{"compound": "Y2Zn6Ge3", "space_group": "P31m", "system": "neutral native Ge interstitial, relative to the pure elements, supercell of 33 atoms", "method": "r2SCAN", "E_f [eV]": 2.95}
{"compound": "Ba2GaSnN", "space_group": "P21/m", "method": "r²SCAN+rVV10", "imaginary dielectric function ε2 (interband only) at 0.5 eV": 0.81, "imaginary dielectric function ε2 (interband only) at 0.75 eV": 7.9, "imaginary dielectric function ε2 (interband only) at 1 eV": 14, "imaginary dielectric function ε2 (interband only) at 1.25 eV": 9.9, "imaginary dielectric function ε2 (interband only) at 1.5 eV": 8.8, "imaginary dielectric function ε2 (interband only) at 2 eV": 8.8}
{"compound": "Cs2ThS3", "space_group": "C2/m", "method": "r²SCAN+rVV10", "formation enthalpy [eV per atom]": -1.94}
{"compound": "discandium trisulfide (Sc2S3)", "space_group": "Pnma", "observed": "Sc2S3 (Fddd): band gap = 2.78 eV, band gap = 2.8 eV", "method": "HSE06", "computed Eg (direct) [eV]": 2.63, "computed Eg^SOC [eV]": 2.35}